LaYC₃ (I2₁3) by DFT-r2SCAN => states at the Fermi level 0.32 per eV per atom
Y₄PtGa₁₂ (Im-3m) by DFT-r2SCAN => states at the Fermi level 0.19 per eV per atom
LaRh₄Bi₁₂ (Im-3) by r2SCAN+rVV10 => states at the Fermi level 0.56 per eV per atom
SrPd₄In₂ (I4/mcm) by DFT-r2SCAN => states at the Fermi level 0.42 per eV per atom
Mg₅In₂ (Ibam) by DFT-r2SCAN => states at the Fermi level 0.35 per eV per atom
V₄MnSi₃ (I4/mcm) by DFT-r2SCAN => states at the Fermi level 0.56 per eV per atom
V₅Mo₂Cr (Pbam) by DFT-r2SCAN => states at the Fermi level 0.72 per eV per atom
Ru₂TeSe₃ (Pm) by r2SCAN+rVV10 => states at the Fermi level 0.15 per eV per atom
Hf2PdZnGe2 (Pmc21) by DFT-r2SCAN => states at the Fermi level 0.59 per eV per atom
VCo₂Ga₃ (P4/mmm) by DFT-r2SCAN => states at the Fermi level 0.32 per eV per atom
Sc₃Rh₄Ga₈ (Fm-3m) by DFT-r2SCAN => states at the Fermi level 0.37 per eV per atom
HfMn6GaSn5 (P-6m2) by DFT-r2SCAN => states at the Fermi level 0.59 per eV per atom
YCoCuGe₂ (I-4m2) by DFT-r2SCAN => states at the Fermi level 0.30 per eV per atom
TiV₅Ru₆ (Immm) by DFT-r2SCAN => states at the Fermi level 0.86 per eV per atom
YRh₂Al₂ (P4/nmm) by DFT-r2SCAN => states at the Fermi level 0.49 per eV per atom
CaNi2As2 (P-3m1) by DFT-r2SCAN => states at the Fermi level 0.58 per eV per atom
Y₇Zn₂Te₂ (Imm2) by DFT-r2SCAN => states at the Fermi level 0.68 per eV per atom
Zr₃Pd₄ (R-3) by DFT-r2SCAN => states at the Fermi level 0.55 per eV per atom
Y₆Pd₂Zn (Immm) by DFT-r2SCAN => states at the Fermi level 0.98 per eV per atom